DFT results

Crystal; Symmetry; Theory; Result
tetragonal Zr₂TiAuN; P4/mmm; r2SCAN; "elastic shear modulus 90.1 GPa; modulus of elasticity in tension 231 GPa; Poisson's ratio 0.28; theoretical density 8.93 g/cc; B 173 GPa; universal anisotropy index (5G_V/G_R + K_V/K_R − 6) 0.27"
monoclinic SnSbSe₂Cl; C2/m; r2SCAN+rVV10; "elastic shear modulus 14 GPa; modulus of elasticity in tension 36 GPa"
monoclinic LaPdF₇; P2₁/c; r2SCAN; "elastic shear modulus 23.2 GPa; modulus of elasticity in tension 58.6 GPa; Poisson's ratio 0.27; theoretical density 4.52 g/cc; B 38.6 GPa; universal anisotropy index (5G_V/G_R + K_V/K_R − 6) 3.4"
tetragonal Zr₁₀RhSb₅; I422; r2SCAN; "elastic shear modulus 55.8 GPa; modulus of elasticity in tension 145 GPa; Poisson's ratio 0.30; theoretical density 7.76 g/cc; B 122 GPa; universal anisotropy index (5G_V/G_R + K_V/K_R − 6) 0.56"
hexagonal TiCo₆Ge₆; P6/mmm; r2SCAN; "elastic shear modulus 113 GPa; modulus of elasticity in tension 283 GPa; Poisson's ratio 0.25; theoretical density 8.50 g/cc; B 189 GPa; universal anisotropy index (5G_V/G_R + K_V/K_R − 6) 0.14"
tetragonal CaNiGeH; P4/nmm; r2SCAN; "elastic shear modulus 36.0 GPa; modulus of elasticity in tension 89.5 GPa; Poisson's ratio 0.24; theoretical density 4.67 g/cc; B 56.6 GPa; universal anisotropy index (5G_V/G_R + K_V/K_R − 6) 0.72"
orthorhombic Ni₅SnO₄(BO₃)₂; Pnma; r2SCAN+U; "elastic shear modulus 82.5 GPa; modulus of elasticity in tension 215 GPa; Poisson's ratio 0.30; theoretical density 5.63 g/cc; B 179 GPa; universal anisotropy index (5G_V/G_R + K_V/K_R − 6) 0.54"
CaIrZnSn; Cmc21; r2SCAN; "elastic shear modulus 32.0 GPa; modulus of elasticity in tension 83.2 GPa; Poisson's ratio 0.30; theoretical density 8.45 g/cc; B 65.0 GPa; universal anisotropy index (5G_V/G_R + K_V/K_R − 6) 1.3"
Ti2Fe2IrPtGa2; P-4m2; r2SCAN; "elastic shear modulus 83.6 GPa; modulus of elasticity in tension 217 GPa; Poisson's ratio 0.30; theoretical density 11.1 g/cc; B 180 GPa; universal anisotropy index (5G_V/G_R + K_V/K_R − 6) 0.83"
cubic CuCo₅Se₈; F4̄3m; r2SCAN; "elastic shear modulus 43 GPa; modulus of elasticity in tension 113 GPa"
Ba2Pd6AgB; R-3m; r2SCAN; "elastic shear modulus 29.2 GPa; modulus of elasticity in tension 78.3 GPa; Poisson's ratio 0.34; theoretical density 8.50 g/cc; B 82.3 GPa; universal anisotropy index (5G_V/G_R + K_V/K_R − 6) 0.49"
tetragonal Nb₆MoRu; I4/mmm; r2SCAN; "elastic shear modulus 80.3 GPa; modulus of elasticity in tension 213 GPa; Poisson's ratio 0.33; theoretical density 9.18 g/cc; B 206 GPa; universal anisotropy index (5G_V/G_R + K_V/K_R − 6) 0.22"
monoclinic Y₂Co₂Ga; C2/c; r2SCAN; "elastic shear modulus 32.5 GPa; modulus of elasticity in tension 86.4 GPa; Poisson's ratio 0.33; theoretical density 6.57 g/cc; B 82.8 GPa; universal anisotropy index (5G_V/G_R + K_V/K_R − 6) 0.27"
Ti4C2O; C2/m; r2SCAN; "elastic shear modulus 120 GPa; modulus of elasticity in tension 299 GPa; Poisson's ratio 0.24; theoretical density 4.85 g/cc; B 191 GPa; universal anisotropy index (5G_V/G_R + K_V/K_R − 6) 0.68"
Ag3O2(CO3)2; P21/c; r2SCAN; "elastic shear modulus 17.0 GPa; modulus of elasticity in tension 45.1 GPa; Poisson's ratio 0.33; theoretical density 4.57 g/cc; B 39.4 GPa; universal anisotropy index (5G_V/G_R + K_V/K_R − 6) 2.0"
monoclinic Ti₂NiPd; Pm; r2SCAN; "elastic shear modulus 52.3 GPa; modulus of elasticity in tension 142 GPa; Poisson's ratio 0.35; theoretical density 7.48 g/cc; B 161 GPa; universal anisotropy index (5G_V/G_R + K_V/K_R − 6) 1.2"
tetragonal EuIr₂Si₂; I4/mmm; r2SCAN; "elastic shear modulus 106 GPa; modulus of elasticity in tension 255 GPa; Poisson's ratio 0.21; theoretical density 11.5 g/cc; B 140 GPa; universal anisotropy index (5G_V/G_R + K_V/K_R − 6) 0.25"
Nb4SnC2N; P-6m2; r2SCAN; "elastic shear modulus 103 GPa; modulus of elasticity in tension 267 GPa; Poisson's ratio 0.29; theoretical density 8.10 g/cc; B 214 GPa; universal anisotropy index (5G_V/G_R + K_V/K_R − 6) 0.16"
monoclinic Y₂AgP₂O; C2/m; r2SCAN; "elastic shear modulus 36.9 GPa; modulus of elasticity in tension 98.1 GPa; Poisson's ratio 0.33; theoretical density 5.39 g/cc; B 91.4 GPa; universal anisotropy index (5G_V/G_R + K_V/K_R − 6) 3.1"
Nb2B; I4/mcm; r2SCAN+rVV10; "elastic shear modulus 159 GPa; modulus of elasticity in tension 389 GPa"
rhombohedral CaHf₄S₈; R3̄m; r2SCAN; "elastic shear modulus 34.2 GPa; modulus of elasticity in tension 82.8 GPa; Poisson's ratio 0.21; theoretical density 5.58 g/cc; B 41.6 GPa; universal anisotropy index (5G_V/G_R + K_V/K_R − 6) 1.7"
monoclinic LiV₂(PO₄)₃; P2₁/c; r2SCAN+U; "elastic shear modulus 58.4 GPa; modulus of elasticity in tension 139 GPa; Poisson's ratio 0.19; theoretical density 3.14 g/cc; B 73.2 GPa; universal anisotropy index (5G_V/G_R + K_V/K_R − 6) 0.27"
tetragonal Zr₂Ge; I4/mmm; r2SCAN; "elastic shear modulus 63.3 GPa; modulus of elasticity in tension 162 GPa; Poisson's ratio 0.28; theoretical density 7.06 g/cc; B 124 GPa; universal anisotropy index (5G_V/G_R + K_V/K_R − 6) 1.4"
orthorhombic WO(PO₄); P2₁2₁2₁; r2SCAN+U; "elastic shear modulus 56.1 GPa; modulus of elasticity in tension 130 GPa; Poisson's ratio 0.16; theoretical density 5.05 g/cc; B 63.6 GPa; universal anisotropy index (5G_V/G_R + K_V/K_R − 6) 0.23"